Computed values

Mg₂AgZn₂Hg (C2/m) by HSEsol -> calculated band-gap energy 0.0 eV
Co2TiGa (P4/mmm) by r2SCAN -> unscreened plasma energy of the conduction electrons 3.55 eV, lowest bulk plasmon energy 16.76 eV, solar energy absorption of an opaque layer 49 %, daylight transmittance of a 10 nm film 14 %, spectral width of the indefinite-permittivity range 0.00 eV, ⟨ε2^inter⟩ (800–2500 nm) 14
KCuC₂ (P4/mmm) by HSE06 -> calculated band-gap energy 3.0 eV
cubic perovskite LaAlO₃ by r2SCAN -> crystal density 6.54 g/cm^3, decomposition energy (negative if stable) -67 meV atom⁻¹, atomisation energy per atom 6.82 eV atom⁻¹; vs experiment: LaAlO3 (pseudocubic perovskite, R-3c): density = 6.51 g/cm³ (single crystal, 298 K)